## GaAs, doped with 10^18.8 cm⁻³ Zn, grown at 600 °C with anion share 0.33 and 10^−1 bar of hydrogen, annealed at 475 °C
VASP (PBEsol with hybrid band edges) results
log₁₀ of the valence-band hole concentration in cm⁻³: 18.80
acceptor ionization energy: 0.0223 eV
thermodynamic supersaturation: -0.122 eV

## Y2MgH8 (I4/mmm)
r²SCAN+rVV10 results
formation energy from the elements: -0.55 eV/atom

## Cd4HgS5 (R3m), (11-20) surface, 6.2 Å film
r2SCAN results
average nearest-neighbour interatomic distance: 2.491 Å
slab thickness between the outermost nuclei: 4.533 Å
minimum atomic pair distance r<sub>min</sub>: 2.461 Å

## PbLa<sub>2</sub>Se<sub>4</sub> (I-42d, #122)
r²SCAN+rVV10 results
lowest optical phonon frequency: 31 cm⁻¹
maximum zone-center phonon frequency with LO-TO splitting: 203 cm⁻¹

## LiFeAs (I-4m2)
r2SCAN results
total magnetic moment per atom: 0.00 μ_B/atom

## LiRhAl<sub>2</sub> (Fm-3m, #225), using the LiRhGa<sub>2</sub> cell parameters
rSCAN results
D(E) averaged from about 0.2 eV below to about 0.2 eV above E<sub>F</sub>: 0.351 states/eV per atom
average electron speed at the Fermi level: 8.499 10⁵ m/s

## Ta<sub>3</sub>WBC<sub>3</sub> (Cmcm, #63), wavelength: 633, thickness: 10
r²SCAN+rVV10 results
reflectivity at 633 nm: 57 %
negative of the ratio of the real to the imaginary part of the permittivity at 633 nm: 0.61
L*: 72
red–green coordinate a*: 10
CIELAB b*: 1
metric chroma (C*): 10

## rutile PtO<sub>2</sub>
PBE results
volume per atom: 11.4 A^3/atom

## NaSrP (P-62m, #189)
HSE06 results
calculated minimum vertical gap between the valence and conduction bands: 2.00 eV

## KBaAu<sub>2</sub> (Fm-3m, #225)
PBEsol results
total magnetic moment per atom: 0.00 μ_B/atom

## CaCuSn (P6<sub>3</sub>/mmc, #194)
r2SCAN results
total magnetic moment per atom: 0.00 μ_B/atom

## Mn<sub>3</sub>Fe<sub>3</sub>O<sub>8</sub> (R-3m, #166), double counting: fixed, kelvin: 600
PBEsol+DMFT at 600 K with a fixed double counting, paramagnetic results
paramagnetic DMFT band gap: 0.0 eV
largest long-time local moment (z component, paramagnetic DMFT): 4.3 μB
largest instantaneous local magnetic moment along one axis from DMFT: 4.38 μB

## B2 YRh (Pm-3m), (110) surface, 19.1 Å film
PET-MAD-S 1.6 (machine-learned potential) results
E<sub>surf</sub>: 1.41 J/m^2

## Ti2VMoC4 (I4/mmm)
r2SCAN results
volume per atom: 9.8 A^3/atom

## CdO (Fm-3m, #225)
PBEsol results
D(E) averaged from about 0.2 eV below to about 0.2 eV above E<sub>F</sub>: 0.043 states/eV per atom

## Sr2H2ICl (P4mm), gap: HSE06, wavelength: 1064, thickness: 500
r²SCAN with independent particles and HSE06's gap, at long wavelengths results
long-wavelength refractive index (IPA): 1.90
Δn(ω→0) in the IPA: 0.001